Calculated properties

Within PBEsol, HfZrMo₂O₁₀ [#2] (remark: doubtful: it relaxed to a cell whose proportions differ from the given one's by over 8%) is found to have a volume of the conventional unit cell of 240.2 Å³ and a number of formula units Z of 1.
MnNi₄B₂Ge [#140] was studied in PBE, where its volume of the conventional unit cell equals 327.4 Å³ and its number of atoms in the cell equals 32.
Within PET-OMat-S (machine-learned potential), LiInS2 [Pna21] is found to have a unit-cell volume (Z = 4) of 374.1 Å³.
Within r2SCAN, BSbO₄ [#141] is found to have a unit cell volume of 215.6 Å³ and a number of atoms in the cell of 24.